DFT results

r2SCAN meta-GGA run on monoclinic Ba2PbO3(011) slab (P21/c, No. 14) finished: surface energy = 0.3 J/m²
r2SCAN meta-GGA run on langasite-type Sr3Al3NbSi2O14 finished: powder d = 0.58 pm/V, largest d with pump and harmonic polarised alike = 0.84 pm/V, Miller ratio = 0.062 pm/V
r²SCAN + SOC run on TiFeCoAl (F-43m), holes (remark: The undoped crystal's own electrons and holes change the coefficient by 10 μV/K or more up to 10¹⁹ per cm³ at 600 K and up to 10²⁰ at 900 K, and the second set's often at heavier doping and lower temperature too. Those values hang on the gap, and on giving electrons and holes the same relaxation time. HSE06 gives these bands a gap of 1.43 eV) finished: highest power factor over relaxation time (300 K) = 10 ×10¹⁰ W/(m K² s), highest power factor over relaxation time (600 K) = 25 ×10¹⁰ W/(m K² s), highest power factor over relaxation time (900 K) = 52 ×10¹⁰ W/(m K² s)
r²SCAN+U+rVV10 run on KNa2TiCl6 (P1) finished: site moments (Ti) = 0.84 μB
r²SCANh run on tetragonal BaCaMnO4 (I4mm, No. 107) finished: largest spin moment on one atom = 2.640 μB
r2SCAN meta-GGA run on tetragonal Co8Pd (I4/mmm, No. 139) finished: density = 9.38 g/cm³, cohesive energy = 4.62 eV/atom, states at Fermi level = 0.69 per eV per atom
HISS run on orthorhombic Ir2NiCu2Al5(010) slab (Amm2, No. 38), 6.3 Å film finished: work function = 4.9 eV
r²SCAN+rVV10 run on Tl3Ce2NdS6 (C2/m) finished: volume = 28 Å³ per atom
r2SCAN meta-GGA run on tetragonal GaZrCl (P4/nmm, No. 129) finished: volume = 20 Å³ per atom
HSE06 hybrid DFT run on orthorhombic SrIn2Se4 (Fddd, No. 70), Se_i finished: transition level above valence band (+2/0) = 0.68 eV, transition level below conduction band (+2/0) = 1.87 eV, transition level above valence band (0/-2) = 1.86 eV, transition level below conduction band (0/-2) = 0.69 eV
r2SCAN meta-GGA run on triclinic SrNb(BO3)2 (P-1, No. 2) finished: site moments (Nb) = 0.48 μB
HSE06 hybrid DFT run on tetragonal CuIn3As2Te2 (P-4m2, No. 115) finished: calculated band gap = 0.5 eV